Simulation summary

[PBEsol] V3Rh (Pm-3n): conventional cell volume = 105.1 Å³, number of formula units Z = 2, volume per atom = 13.14 Å³
[PBEsol] In₄NSb₃ (P3m1): conventional cell volume = 235.5 Å³, number of formula units Z = 1, volume per atom = 29.44 Å³
[r2SCAN] Ti₃Te₂O₁₂ (P321): conventional cell volume = 623.7 Å³, number of atoms in the cell = 51
[r2SCAN] MoCuFeAl (P4mm): conventional cell volume (Z = 1) = 50.57 Å³, volume per atom = 12.64 Å³